DFT results

Crystal	Space group	Method	ΔEf [eV per atom]
hexagonal LiKS	No. 194	r2SCAN	-1.38